Ca2CdP2 in Cmc21, electrons; r2SCAN with spin–orbit coupling; Seebeck coefficient S at T = 900 K and doping concentration 1e+18 cm⁻³ -670 μV/K; Seebeck coefficient S at T = 900 K and doping concentration 1e+19 cm⁻³ -473 μV/K; Seebeck coefficient S at T = 900 K and doping concentration 1e+20 cm⁻³ -280 μV/K; Seebeck coefficient S at T = 900 K and doping concentration 1e+21 cm⁻³ -116 μV/K
Ru2VGa in Fm-3m; HSE06 with spin–orbit coupling; S (undoped, 300 K) -31 μV/K; S (undoped, 600 K) -7 μV/K; S (undoped, 900 K) 15 μV/K
BaTiO3 in C2221, C on O's site, site 8c at 0.0 0.16 0.92; r2SCAN with HSE06 band edges; trap level E$_{t}$ − E$_{v}$ (4+/2+) 2.33 eV; trap level E$_{t}$ − E$_{v}$ (2+/1+) 2.44 eV; trap depth E$_{c}$ − E$_{t}$ (2+/1+) 1.17 eV
Bi2O2S in Pnnm, +1% uniaxial strain along [001]; optB88-vdW; average volume per atom 18.2 Å3/atom
tetragonal Ti$_{2}$Mn$_{2}$RhIrGe$_{2}$ in P$\bar{4}$m2; DFT-r2SCAN; bulk-to-shear modulus ratio 1.96; speed of longitudinal sound waves 6.17 km s⁻¹; S-wave velocity V$_{S}$ 3.40 km s⁻¹; average sound speed v$_{avg}$ 3.79 km s⁻¹; T$_{Debye}$ 477 K; minimum lattice thermal conductivity 1.3 W m-1 K-1
Mg2NF in I41/amd, S on F's site; r2SCAN with HSE06 band edges (remark: further charges may be stable); trap level E$_{t}$ − E$_{v}$ (0/1−) 1.41 eV; trap depth E$_{c}$ − E$_{t}$ (0/1−) 2.19 eV
apatite-type Ba$_{5}$Os$_{3}$O$_{15}$Cl; DFT-r2SCAN; calculated direct band gap 1.11 eV; calculated band gap with SOC 0.97 eV
tetragonal BaPrMn$_{2}$O$_{5}$ in P4/mmm; DFT-HSE06 (remark: 4f moments left out); maximum absolute local magnetic moment on Mn (atomic-sphere integration) 3.70 Bohr magnetons